DFT results

compound; space group; theory; result
Al₂Cu₄Y₃; C2/m; DFT (r2SCAN); "hull distance 38 meV atom⁻¹; E_coh 4.27 eV per atom; DOS at EF 0.64 per eV per atom; bare electronic specific heat coefficient γ 13.50 mJ/(mol K²); calculated density 5.57 g/cm³"
RuSc₂Si₂; C2/m; r2SCAN, harmonic; "upper-to-lower edge frequency ratio of the lowest phonon band gap (r2SCAN, 1 if no gap) 1.06; zero-point energy (ZPE) calculated with r2SCAN 44.6 meV atom⁻¹; r2SCAN vibrational entropy at 298 K 124.5 J/(mol K)"
SnSrTe₂; R-3m; r2SCAN+rVV10; "heat capacity Cv at 50 K 61.6 J/(mol K); heat capacity Cv at 100 K 87.2 J/(mol K); heat capacity Cv at 200 K 96.4 J/(mol K); heat capacity Cv at 298 K 98.0 J/(mol K); heat capacity Cv at 600 K 99.2 J/(mol K); heat capacity Cv at 1000 K 99.6 J/(mol K)"
Ba₅Ga₂In₃Sn; P-6m2; DFT (r2SCAN); "hull distance 35 meV atom⁻¹; E_coh 3.01 eV per atom; DOS at EF 0.28 per eV per atom; bare electronic specific heat coefficient γ 7.4 mJ/(mol K²); calculated density 5.67 g/cm³; ΔHf (incl. SOC) -0.619 eV per atom"